First-principles data

Calculations on MgHg2TeSSe (space group P21) with r2SCAN yield a conventional cell volume (Z = 2) of 348.8 Å³.

Calculations on κ-Zr9W4Fe with r2SCAN yield a unit cell volume (28 atoms) of 569.0 Å³.

With PBE, we obtain for PbCdSSe (space group Pmm2) a conventional cell volume (Z = 1) of 109.7 Å³ and a volume per atom of 27.42 Å³.

With LDA, we obtain for TiAl (space group P-6m2) a cell volume V of 31.30 Å³ and a number of formula units Z of 1.

With SevenNet-0 (machine-learned potential), we obtain for HfZrNbN3 (space group C2) a conventional cell volume of 141.0 Å³, a number of formula units Z of 2 and a volume per atom of 11.75 Å³.

Calculations on Cu3Au-type InPt3 with revPBE yield a volume of the conventional unit cell (4 atoms) of 67.83 Å³.

Calculations on Sc2V2O7 (space group C2/m) with r2SCAN+U yield a cell volume (44 atoms) of 560.6 Å³.

Calculations on BaSrCaMoO6 (space group F-43m) with PET-OMAD-S (machine-learned potential) yield a unit-cell volume of 568.5 Å³, a number of formula units Z of 4 and a volume per atom of 14.21 Å³.

Calculations on TiFeCoGa (space group F-43m) with HSEsol yield a conventional cell volume of 184.5 Å³ and a number of atoms in the cell of 16.

Calculations on VW3 (space group P4/mmm) with MACE-MPA-0 (machine-learned potential) yield a volume of the unit cell (Z = 1) of 62.05 Å³.

Calculations on Pb2GaI5 (space group P3m1) with rev-vdW-DF2 yield a unit cell volume (Z = 1) of 328.2 Å³.

Calculations on CaRhIn2 (space group Pnma) with r2SCAN yield a conventional cell volume of 712.3 Å³ and a number of atoms in the cell of 32.

With r2SCAN+D3(BJ), we obtain for monoclinic HfO2 (space group P21/c) a volume of the unit cell (Z = 4) of 137.3 Å³.

With r2SCAN, we obtain for Sc2Ta3Ge4 (space group P21/c) a cell volume V of 313.6 Å³ and a number of formula units Z of 2.

Calculations on RbV2HSe2 (space group P4/mmm) with r2SCAN yield a unit-cell volume of 120.5 Å³ and a number of atoms in the cell of 6.

Calculations on ordered Sc0.75In0.25N (space group P-3m1) with r2SCAN yield a cell volume (72 atoms) of 841.0 Å³.

Calculations on Li (space group Fm-3m) with PBE+D3(BJ) yield a volume of the unit cell of 75.61 Å³, a number of atoms in the cell of 4 and a volume per atom of 18.90 Å³.

With r2SCAN+rVV10, we obtain for C5H7ClN2O3S (space group P21/c) a unit cell volume (76 atoms) of 815.5 Å³.

Calculations on IrRh (space group P-6m2) with HSE06 yield a unit-cell volume (Z = 1) of 27.50 Å³.

Calculations on Ca2Pd2In (space group C2/c) with r2SCAN yield a unit cell volume of 458.6 Å³, a number of formula units Z of 4 and a volume per atom of 22.93 Å³.

Calculations on TaNb5Cd3Ag (space group Amm2) with r2SCAN yield a unit cell volume of 375.5 Å³, a number of formula units Z of 2 and a volume per atom of 18.77 Å³.

With PBEsol, we obtain for KSrHfNbO6 (space group F-43m) a unit cell volume (Z = 4) of 530.6 Å³.

Calculations on Cs2SnBrCl3I2 (space group Fmm2) with SevenNet-0 (machine-learned potential) yield a volume of the conventional unit cell of 1465 Å³, a number of formula units Z of 4 and a volume per atom of 40.70 Å³.

Calculations on Nb5Si3 (space group I4/mcm) with revPBE+D3 yield a unit-cell volume (Z = 4) of 492.5 Å³.

Calculations on LuCuBeS3 (space group Cmc21) with r2SCAN yield a cell volume V of 446.4 Å³ and a number of atoms in the cell of 24.

Calculations on Zr2CP (space group P-3m1) with PET-OMat-S (machine-learned potential) yield a cell volume V (4 atoms) of 62.65 Å³.

With r2SCAN, we obtain for V3PtC (space group Pm-3m) a cell volume V (5 atoms) of 62.25 Å³.

With r2SCAN, we obtain for ZrCuPdAl (space group F-43m) a cell volume of 253.0 Å³ and a number of atoms in the cell of 16.

With PBEsol, we obtain for IrCu3Al2 (space group Cmmm) a volume of the unit cell (12 atoms) of 153.5 Å³.

With optB88-vdW, we obtain for SrCuNiP2 (space group I-4m2) a unit cell volume of 162.5 Å³ and a number of atoms in the cell of 10.

With WC, we obtain for CsIF (space group I4/mmm) a cell volume V (12 atoms) of 380.4 Å³.

With r2SCAN, we obtain for Lu7NiPt16Cu8 (space group I4/mmm) a volume of the conventional unit cell (Z = 2) of 1007 Å³ and a volume per atom of 15.73 Å³.